Simulation summary

- PbS2 (I4/mcm, tetragonal), under uniaxial strain of +1.2% in the [100] direction: PET-OMAD-S (machine-learned potential) energy relative to the unstrained structure 0.444 meV/atom, σ (uniaxial, tension positive) 0.534 GPa
- zinc-blende ZnS (F-43m), -2% uniaxial strain along [001]: GGA-PBEsol energy relative to the unstrained structure 1.452 meV/atom, σ (uniaxial, tension positive) -1.111 GPa
- CsBeBrCl2 (Cc, monoclinic), under uniaxial strain of +1.2% in the [100] direction: PET-OMat-S (machine-learned potential) energy relative to the unstrained structure 0.233 meV/atom, σ (uniaxial, tension positive) 0.170 GPa
- La4Cu3Ge (Pmm2), +2.4% biaxial strain in the (001) plane: PET-MAD-S 1.6 (machine-learned potential) energy relative to the unstrained structure 6.590 meV/atom, direction-averaged in-plane stress σ_ip (positive for tension) 1.819 GPa
- LiAuH2 (R-3m, rhombohedral), under uniaxial strain of +1.5% in the [0001] direction: GGA-PBEsol energy relative to the unstrained structure 0.655 meV/atom, σ (uniaxial, tension positive) 1.393 GPa
- W2SO5 (P4mm), +1% biaxial strain in the (110) plane: MACE-MPA-0 (machine-learned potential) (remark: doubtful: it relaxed to a cell whose proportions differ from the given one's by over 8%) energy relative to the unstrained structure -0.062 meV/atom, direction-averaged in-plane stress σ_ip (positive for tension) 1.188 GPa
- Ga3AlN3P (R3m, rhombohedral), (0001)-plane biaxial strain: -1.5%, cell clamped out of plane: GGA-PBEsol energy relative to the unstrained structure 7.340 meV/atom, direction-averaged in-plane stress σ_ip (positive for tension) -6.022 GPa
- CdP2 (Pna21, orthorhombic), (001) in-plane biaxial strain of -2.4%: PET-OMat-S (machine-learned potential) energy relative to the unstrained structure 8.261 meV/atom, direction-averaged in-plane stress σ_ip (positive for tension) -2.360 GPa
- rutile SnO2, (110)-plane biaxial strain: +3.6%, cell clamped out of plane: GGA-PBEsol energy relative to the unstrained structure 46.48 meV/atom, direction-averaged in-plane stress σ_ip (positive for tension) 15.63 GPa
- URe2 (P63/mmc, hexagonal), +3% strain along [0001], no Poisson relaxation: MACE-MPA-0 (machine-learned potential) energy relative to the unstrained structure 16.72 meV/atom, σ (uniaxial, tension positive) 9.204 GPa
- Cr6IrRh (Pm-3, cubic), (001) in-plane biaxial strain of +2%: PET-OMat-S (machine-learned potential) energy relative to the unstrained structure 12.48 meV/atom, direction-averaged in-plane stress σ_ip (positive for tension) 7.620 GPa
- CaGaH5 (P21, monoclinic), (001) in-plane biaxial strain of +2%: r2SCAN+D3(BJ) energy relative to the unstrained structure 2.113 meV/atom, direction-averaged in-plane stress σ_ip (positive for tension) 1.597 GPa
- GeGa2O4 (Ama2, orthorhombic), (010) in-plane biaxial strain of +1%: MACE-MPA-0 (machine-learned potential) energy relative to the unstrained structure 1.116 meV/atom, direction-averaged in-plane stress σ_ip (positive for tension) 1.149 GPa
- Mg2ZrPbO6 (R3, rhombohedral), (0001)-plane biaxial strain: +3%, cell clamped out of plane: MACE-MPA-0+D3(BJ) (machine-learned potential) energy relative to the unstrained structure 23.30 meV/atom, direction-averaged in-plane stress σ_ip (positive for tension) 9.798 GPa
- ScGaAl2N4 (Cmmm), +1.5% uniaxial strain along [100], other dimensions held: TM energy relative to the unstrained structure 2.924 meV/atom, σ (uniaxial, tension positive) 6.862 GPa
- BaZnTe2O7 (Ama2), -2% biaxial strain in the (001) plane: MACE-MPA-0 (machine-learned potential) energy relative to the unstrained structure 6.238 meV/atom, direction-averaged in-plane stress σ_ip (positive for tension) -3.448 GPa
- ZrPtS3Te (P3m1, trigonal), (0001) in-plane biaxial strain of -0.5%: rVV10 energy relative to the unstrained structure 0.537 meV/atom, direction-averaged in-plane stress σ_ip (positive for tension) -0.696 GPa
- NaYIn2Br6 (R3, rhombohedral), shear strain of +3.6% between the [0001] and [11-20] directions: DFT-LDA energy relative to the unstrained structure 0.778 meV/atom, shear stress component 0.223 GPa
- Ti3Al (P63/mmc, hexagonal), (11-20) in-plane biaxial strain of -1%: EAM (force field) energy relative to the unstrained structure 2.343 meV/atom, direction-averaged in-plane stress σ_ip (positive for tension) -2.175 GPa
- Ga4PAs2Sb (I-4, tetragonal), -3% strain along [110], no Poisson relaxation: r²SCAN energy relative to the unstrained structure 9.649 meV/atom, σ (uniaxial, tension positive) -4.512 GPa
- CdHgSTe (Pmm2, orthorhombic), (001) in-plane biaxial strain of +1.6%: WC energy relative to the unstrained structure 1.722 meV/atom, direction-averaged in-plane stress σ_ip (positive for tension) 0.581 GPa
- Hf2CoCu3Al2 (P3m1, trigonal), +1.6% strain along [11-20], no Poisson relaxation: MACE-MPA-0 (machine-learned potential) energy relative to the unstrained structure 2.770 meV/atom, σ (uniaxial, tension positive) 3.635 GPa
- Pd2Si5GeP4 (P1, triclinic), under uniaxial strain of -1.5% in the [010] direction: GGA-PBEsol energy relative to the unstrained structure 2.026 meV/atom, σ (uniaxial, tension positive) -2.529 GPa
- GaAlAs2 (P3m1), +0.5% biaxial strain in the (0001) plane: r2SCAN+D3(BJ) energy relative to the unstrained structure 0.639 meV/atom, direction-averaged in-plane stress σ_ip (positive for tension) 0.883 GPa
- NaInSe2 (P-3m1, trigonal), (0001)-plane biaxial strain: -3%, cell clamped out of plane: DFT-LDA energy relative to the unstrained structure 19.04 meV/atom, direction-averaged in-plane stress σ_ip (positive for tension) -4.524 GPa
- CuAlSSe (I212121), +1% biaxial strain in the (010) plane: SevenNet-l3i5 (machine-learned potential) energy relative to the unstrained structure 0.996 meV/atom, direction-averaged in-plane stress σ_ip (positive for tension) 0.780 GPa
- CsZn4P3 (P4/mmm, tetragonal), under uniaxial strain of +2.4% in the [001] direction: r²SCAN energy relative to the unstrained structure 1.801 meV/atom, σ (uniaxial, tension positive) 1.298 GPa
- TiTaFeCo (F-43m, cubic), (001)-plane biaxial strain: -3%, cell clamped out of plane: MACE-MPA-0 (machine-learned potential) energy relative to the unstrained structure 32.21 meV/atom, direction-averaged in-plane stress σ_ip (positive for tension) -13.17 GPa
- fergusonite LaNbO4 (C2/c, monoclinic), (010) in-plane biaxial strain of -1%: GGA-PBEsol energy relative to the unstrained structure 2.313 meV/atom, direction-averaged in-plane stress σ_ip (positive for tension) -2.754 GPa
- CaMn2As2 (P-3m1, trigonal), (0001) in-plane biaxial strain of +1%: SevenNet-l3i5 (machine-learned potential) (remark: not the ground state) energy relative to the unstrained structure 1.263 meV/atom, direction-averaged in-plane stress σ_ip (positive for tension) 1.015 GPa
- AuIn3As2Te2 (P-4m2, tetragonal), shear strain of +6.75% between the [110] and [001] directions: BEEF-vdW energy relative to the unstrained structure 10.25 meV/atom, shear stress component 1.485 GPa
- Mg2ScPd3 (P4/mmm, tetragonal), under uniaxial strain of +3% in the [110] direction: r²SCAN (remark: doubtful) energy relative to the unstrained structure 5.502 meV/atom